DFT results

monoclinic TbAc2InO6 (P21/c, #14)
functional: r2SCAN shifted to the HSE06 gap
refractive index at long wavelengths: 2.00
electronic permittivity: 4.01
refractive index at 589 nm: 2.04
birefringence at long wavelengths: 0.026
birefringence at 589 nm: 0.028
Abbe number: 42

orthorhombic Ca2MgPt2 (Immm, #71)
functional: r2SCAN meta-GGA
rms displacement along one axis at 0 K (Ca): 0.052 Å
rms displacement along one axis at 0 K (Mg): 0.057 Å
rms displacement along one axis at 0 K (Pt): 0.035 Å

orthorhombic Ag2MgSn2Cl8 (Pnn2, #34)
functional: r2SCAN+rVV10
volume: 26.2 Å³/atom

monoclinic CdZn3Se2STe (Cm, #8)
functional: r2SCAN meta-GGA
density: 5.255 g/cm³
mean distance to the nearest neighbour: 2.456 Å
lattice constant a: 8.235 Å
lattice constant b: 8.238 Å
lattice constant c: 5.834 Å
β of the conventional cell: 90.49 °

rhombohedral ordered Rb0.375K0.625H (R-3m, #166)
functional: r2SCAN meta-GGA
hole mass (in the ab plane): 1.9 m_e
hole mass (along c): 1.8 m_e

cubic Ru2GaGe (Fm-3m, #225)
functional: r2SCAN meta-GGA
nearest neighbours (Ru–Ga): 2.60 Å
nearest neighbours (Ru–Ge): 2.60 Å

triclinic Zn2OsCl8 (P-1, #2)
functional: r2SCAN+rVV10
volume: 22.9 Å³/atom

tetragonal bismuth copper oxyselenide (P4/nmm, #129)
functional: r2SCAN meta-GGA
static dielectric constant: 104.0

cubic KBaSb (F-43m, #216)
functional: r2SCAN meta-GGA
volume: 46.7 Å³/atom

monoclinic C4H21NO6 (P21/m, #11), at 1 GPa
functional: HSE06+D3(BJ)
remark: doubtful
hole mass (harmonic mean over directions): 4.193 m_e

tetragonal La3V2N6 (I4/mmm, #139), (001) slab, N-terminated, with La beneath
functional: r2SCAN meta-GGA
tensile surface stress averaged over directions: 1.3 N/m

orthorhombic BaHoFe2O5 (Pmma, #51)
functional: r2SCAN+U
elastic constant (C44): 46.0 GPa
elastic constant (C55): 43.4 GPa
elastic constant (C66): 119 GPa